Calculated properties

KCaTaS4 in No. 11 was studied in HSE06, where its computed least direct gap equals 3.36 eV, its computed band gap with spin-orbit coupling equals 3.31 eV and its computed least direct gap with spin-orbit coupling equals 3.36 eV.

Within HSE06, In2CrF8 in No. 12 is found to have a computed least direct gap of 2.00 eV.

Within PBEsol, MgZnGaNbO6 in No. 146 is found to have a computed least direct gap of 3.45 eV.

La3Mn4CmO12 in Pm was studied in HSE06, where its computed least direct gap equals 0.79 eV.

kyanite-type Al2GeO5 in No. 2 was studied in HSE06, where its computed least direct gap equals 6.12 eV and its computed band gap with spin-orbit coupling equals 6.04 eV.

Within HSE06, CsLiCu2I4 in No. 23 is found to have a computed least direct gap of 4.26 eV, a computed band gap with spin-orbit coupling of 3.80 eV and a computed least direct gap with spin-orbit coupling of 4.16 eV.

Within HSE06, C13H14O3 in No. 2 is found to have a computed least direct gap of 4.15 eV and a computed band gap with spin-orbit coupling of 4.13 eV.

MgGa2O4 in No. 8 was studied in HSE06, where its computed least direct gap equals 4.55 eV and its computed band gap with spin-orbit coupling equals 4.55 eV.

Within HSE06, Sr3Al2As4 in C2/c is found to have a computed least direct gap of 1.78 eV.

C8H10N4O2 in No. 2 was studied in r2SCAN+rVV10, where its computed least direct gap equals 1.87 eV.

Within HSE06, GeV2Br6 in No. 12 is found to have a computed least direct gap of 3.36 eV.

Cs2RbNpCl6 in No. 14 was studied in HSE06, where its computed least direct gap equals 3.84 eV.

Rb2TlCaCl5 in P4/mmm was studied in r2SCAN+rVV10, where its computed least direct gap equals 3.86 eV and its computed band gap with spin-orbit coupling equals 3.59 eV.

CeNi(PO4)2 in P-3m1 was studied in r2SCAN+U, where its computed least direct gap equals 1.12 eV.

ZnIn2GeN4 in No. 31 was studied in HSE06, where its computed least direct gap equals 1.71 eV and its computed band gap with spin-orbit coupling equals 1.71 eV.

Within r²SCAN, rutile GeO2 is found to have a computed least direct gap of 2.51 eV. As measured, it has a band gap of 4.68 eV (rutile).

Mg(IO3)2 in No. 4 was studied in HSE06, where its computed least direct gap equals 5.07 eV, its computed band gap with spin-orbit coupling equals 4.95 eV and its computed least direct gap with spin-orbit coupling equals 5.03 eV.

Within HSE06, TlLaSe2 in No. 166 is found to have a computed least direct gap of 2.67 eV, a computed band gap with spin-orbit coupling of 2.05 eV and a computed least direct gap with spin-orbit coupling of 2.50 eV.

Na2ZnS2 in No. 72 was studied in HSE06, where its computed least direct gap equals 3.57 eV and its computed band gap with spin-orbit coupling equals 3.56 eV.

Bi2W4SeS7Cl6 in No. 143 was studied in HSE06, where its computed least direct gap equals 2.05 eV.

AlSi12C12NH in P-3m1 was studied in HSE06, where its computed least direct gap equals 1.70 eV.

MnP3O9 in No. 56 was studied in HSE06, where its computed least direct gap equals 3.14 eV.

Within HSE06, BaLa2O4 in No. 227 is found to have a computed least direct gap of 4.84 eV and a computed band gap with spin-orbit coupling of 4.81 eV.

Within HSE06, Zn2SiS4 in I-4 is found to have a computed least direct gap of 4.01 eV.

Within HSE06, HgN3 in No. 14 is found to have a computed least direct gap of 3.14 eV, a computed band gap with spin-orbit coupling of 3.02 eV and a computed least direct gap with spin-orbit coupling of 3.02 eV.

Within HSE06, Ag2GaAlTe4 in No. 82 is found to have a computed least direct gap of 1.64 eV, a computed band gap with spin-orbit coupling of 1.43 eV and a computed least direct gap with spin-orbit coupling of 1.43 eV.

CuCoCrO4 in No. 91 was studied in HSE06, where its computed least direct gap equals 2.25 eV.

Sr2ZrO2S2 in No. 139 was studied in HSE06, where its computed least direct gap equals 3.50 eV and its computed band gap with spin-orbit coupling equals 3.45 eV.

C22H32NiO4P2S4 in No. 2 was studied in HSE06, where its computed least direct gap equals 3.55 eV and its computed band gap with spin-orbit coupling equals 3.52 eV.

Within HSE06, CaSiTeO6 in No. 149 is found to have a computed least direct gap of 5.74 eV and a computed band gap with spin-orbit coupling of 5.47 eV.

Within HSE06, post-perovskite CaIrO3 is found to have a computed least direct gap of 0.72 eV.

NaCd2Zn2P3 in No. 166 was studied in HSE06, where its computed least direct gap equals 1.06 eV and its computed band gap with spin-orbit coupling equals 1.04 eV.